Calculated properties

Q: What does DFT-PBEsol give for ZnCdSe2 (P3m1, no. 156) (3/3 superlattice)?
A: The density is 5.522 g/cm³, the mean distance to the nearest neighbour is 2.511 Å, the lattice constant a is 4.133 Å, the lattice constant c is 20.48 Å, the mean distance from Zn to its 4 nearest neighbours is 2.483 Å and the mean distance from Cd to its 4 nearest neighbours is 2.604 Å.

Task: estimate the r2SCAN with HSE06 band edges result for an Al-on-In antisite (Al_In) in In3AlP4 (P-43m, no. 215) (growth conditions giving the lowest defect formation energy).
Answer: formation energy with Fermi level in mid gap 0.06 eV

Q: What does HSE06 + SOC give for BaCaGe (Pnma, no. 62)?
A: The undoped Seebeck coefficient (600 K) is -343 μV/K and the undoped Seebeck coefficient (900 K) is -250 μV/K.

Task: estimate the PET-MAD-S 1.6 (machine-learned potential) result for MgCdSTe (R3m, no. 160).
Answer: volume 28.9 Å³/atom